{"formula": "Sc3AsOS", "sg": "P21/m", "xc": "DFT (r2SCAN)", "average interband contribution to Im(ε) in the 800–2500 nm range": 17}
{"formula": "Ga2Au6Ag", "sg": "Amm2", "xc": "DFT (r2SCAN)", "average interband contribution to Im(ε) in the 800–2500 nm range": 54}
{"formula": "SnRhY2Si", "sg": "C2/m", "xc": "DFT (r2SCAN)", "average interband contribution to Im(ε) in the 800–2500 nm range": 24}
{"formula": "OsCo2Cr", "sg": "Cmcm", "xc": "DFT (r2SCAN)", "average interband contribution to Im(ε) in the 800–2500 nm range": 53}
{"formula": "Pt4La2GeSb3", "sg": "P-4m2", "xc": "DFT (r2SCAN)", "average interband contribution to Im(ε) in the 800–2500 nm range": 24}
{"formula": "ZnCrV2", "sg": "P4/mmm", "xc": "DFT (r2SCAN)", "average interband contribution to Im(ε) in the 800–2500 nm range": 45}
{"formula": "CoNi", "sg": "Pmma", "xc": "DFT (r2SCAN)", "average interband contribution to Im(ε) in the 800–2500 nm range": 35}
{"formula": "W2Ta", "sg": "C2/m", "xc": "DFT (r2SCAN)", "average interband contribution to Im(ε) in the 800–2500 nm range": 36}
{"formula": "Sn4IrLa2", "sg": "Amm2", "xc": "DFT (r2SCAN)", "average interband contribution to Im(ε) in the 800–2500 nm range": 24}
{"formula": "Cu2Sr3Si3", "sg": "Cmcm", "xc": "DFT (r2SCAN)", "average interband contribution to Im(ε) in the 800–2500 nm range": 17}
{"formula": "Pr3TiSb5", "sg": "P63/mcm", "xc": "r²SCAN+rVV10", "average interband contribution to Im(ε) in the 800–2500 nm range": 23}
{"formula": "Al3V4Ti2C3", "sg": "C2/c", "xc": "DFT (r2SCAN)", "average interband contribution to Im(ε) in the 800–2500 nm range": 30}